We ran DFT-PBEsol on CdGa2O4 [R3m] and found that its unit cell volume (hexagonal axes, 42 atoms) is 482.6 Å³.
When Rb2Mn3Se4 [C222] is calculated with DFT (r2SCAN), the unit cell volume is 498.6 Å³ and the number of formula units Z is 2.
When PbTiSr3O7 [I4mm, No. 107] is calculated with r2SCAN+rVV10, the conventional cell volume is 340.7 Å³ and the number of formula units Z is 2.
We ran DFT (r2SCAN) on Ga4ZnON4 [Cmc21, No. 36] and found that its unit cell volume is 460.4 Å³, its number of formula units Z is 4 and its volume per atom is 11.51 Å³.
When cadmium(II) selenide [Cmc21, No. 36] is calculated with DFT-PBE, the volume of the unit cell is 240.6 Å³ and the number of formula units Z is 4.
We ran DFT (r2SCAN) on TcW8Si [P4mm, No. 99] and found that its cell volume V is 153.5 Å³ and its number of formula units Z is 1.
We ran PET-OMAD-S (machine-learned potential) on rock-salt lanthanum monoarsenide [Fm-3m, No. 225] and found that its unit cell volume is 231.3 Å³, its number of atoms in the cell is 8 and its volume per atom is 28.91 Å³.
We ran DFT (r2SCAN) on Mn3Al5 [I4/mmm] and found that its cell volume V (Z = 2) is 225.4 Å³.
We ran DFT-PBEsol on In6PSb5 [C222, No. 21] and found that its volume of the conventional unit cell (24 atoms) is 789.8 Å³.
When CaBa2B6O12 [R-3c, No. 167] is calculated with DFT (r2SCAN), the unit cell volume (hexagonal axes, 126 atoms) is 1578 Å³ and the volume per atom is 12.52 Å³.
We ran DFT (r2SCAN) on delta-tungsten mononitride [P-6m2, No. 187] and found that its volume of the unit cell is 20.37 Å³, its number of atoms in the cell is 2 and its volume per atom is 10.18 Å³.
We ran DFT (r2SCAN) on AgPd2Cr [P4/mmm, No. 123] and found that its conventional cell volume is 61.62 Å³ and its number of formula units Z is 1.